Within r2SCAN meta-GGA, CoNi₅Pt₂ [No. 139] is found to have a total magnetic moment per formula unit of 6.30 μB. CoMn3B2 [Fmm2] was studied in optB86b-vdW (remark: another spin order may be lower), where its magnetic moment equals 3.20 μB per formula unit. BaIr2Ga4Ge [I4/mcm] was studied in r2SCAN meta-GGA, where its net magnetic moment per formula unit equals 0.00 μB. YbMnB4 [P6/mmm] was studied in r2SCAN meta-GGA, where its total magnetic moment equals 2.71 μB/formula unit. TaNbTc₂ [No. 225] was studied in r2SCAN meta-GGA, where its magnetic moment equals 0.00 μB/formula unit. TlSbSe₂ [No. 11] was studied in r²SCAN+rVV10, where its net magnetic moment equals 0.00 μB per formula unit. TiNb2N [P4/nmm] was studied in r2SCAN meta-GGA, where its total spin moment equals 0.00 μB/formula unit. CaPb [Pm-3m] was studied in r2SCAN meta-GGA, where its magnetic moment equals 0.00 μB/formula unit.